- Ir₅In₂B₄ [Cm]: r²SCAN colour parameter L* 74, CIE 1976 a* coordinate -1, yellowness (b*) 0.00, CIELAB chroma C* 1
- Ca2Ni3IrSb4 [P-4m2]: r²SCAN colour parameter L* 72, CIE 1976 a* coordinate 6, yellowness (b*) 4, CIELAB chroma C* 7
- beta-PbO2 [P42/mnm]: r²SCAN colour parameter L* 51, CIE 1976 a* coordinate 1, yellowness (b*) 1, CIELAB chroma C* 1
- Sr₂Au₄GeSb₃ [P4̄m2]: r2SCAN+rVV10 colour parameter L* 75, CIE 1976 a* coordinate -4, yellowness (b*) 3, CIELAB chroma C* 4
- ZrIrZn₁₁ [C2/m]: r²SCAN colour parameter L* 78, CIE 1976 a* coordinate 2, yellowness (b*) 3, CIELAB chroma C* 4
- YbTc₂O₈ [P3̄m1]: r2SCAN+rVV10 colour parameter L* 44, CIE 1976 a* coordinate -1, yellowness (b*) -9, CIELAB chroma C* 9
- Ta6NiRh5 [Immm]: r²SCAN colour parameter L* 81, CIE 1976 a* coordinate -4, yellowness (b*) 2, CIELAB chroma C* 4
- Rb₂Au₂Pb [C2/c]: r²SCAN colour parameter L* 73, CIE 1976 a* coordinate 0.00, yellowness (b*) 0.00, CIELAB chroma C* 0.00
- ditantalum boride (Ta₂B) [I4/mcm]: r²SCAN colour parameter L* 76, CIE 1976 a* coordinate 1, yellowness (b*) -1, CIELAB chroma C* 2
- Ca₂Ni₃Ge₂ [C2/m]: r²SCAN colour parameter L* 74, CIE 1976 a* coordinate 0.00, yellowness (b*) 4, CIELAB chroma C* 4
- Y₃ScS₄ [Cmmm]: r²SCAN colour parameter L* 89, CIE 1976 a* coordinate -4, yellowness (b*) 35, CIELAB chroma C* 35
- Sc₂NiPt [P4/mmm]: r²SCAN colour parameter L* 70, CIE 1976 a* coordinate 6, yellowness (b*) 12, CIELAB chroma C* 13
- Hf₂GaN [R3m]: r²SCAN colour parameter L* 75, CIE 1976 a* coordinate 1, yellowness (b*) -1, CIELAB chroma C* 1
- Sc5Pd4Pt [P4/mmm]: r²SCAN colour parameter L* 72, CIE 1976 a* coordinate 6, yellowness (b*) 30, CIELAB chroma C* 30
- MgZrGaAl [Pmmm]: r²SCAN colour parameter L* 78, CIE 1976 a* coordinate -2, yellowness (b*) 0.00, CIELAB chroma C* 2
- ordered Ta₀.₂₅Nb₀.₇₅Ir [Pmma]: r²SCAN colour parameter L* 78, CIE 1976 a* coordinate 0.00, yellowness (b*) -2, CIELAB chroma C* 2
- Ti₈C₄ON₃ [R3̄m]: r²SCAN colour parameter L* 61, CIE 1976 a* coordinate 4, yellowness (b*) -4, CIELAB chroma C* 6
- VFeCoNi [Pmmm]: r²SCAN colour parameter L* 85, CIE 1976 a* coordinate -2, yellowness (b*) 3, CIELAB chroma C* 4
- TiFeNiIr [Pmmm]: r²SCAN colour parameter L* 85, CIE 1976 a* coordinate -2, yellowness (b*) 1, CIELAB chroma C* 2
- ordered Ba₀.₅Sr₀.₅As₂ [Pm]: r2SCAN+rVV10 colour parameter L* 65, CIE 1976 a* coordinate 1, yellowness (b*) -1, CIELAB chroma C* 1
- La₄RuCu₃ [P4/mmm]: r²SCAN colour parameter L* 78, CIE 1976 a* coordinate -3, yellowness (b*) 4, CIELAB chroma C* 4
- Ba₂In₄Ga₃Bi [P4̄m2]: r²SCAN colour parameter L* 82, CIE 1976 a* coordinate 0.00, yellowness (b*) -2, CIELAB chroma C* 2
- Nb2AuGa [P4/mmm]: r²SCAN colour parameter L* 78, CIE 1976 a* coordinate 0.00, yellowness (b*) 4, CIELAB chroma C* 4
- Zr2ZnSb [P21/m]: r²SCAN colour parameter L* 73, CIE 1976 a* coordinate 0.00, yellowness (b*) 1, CIELAB chroma C* 1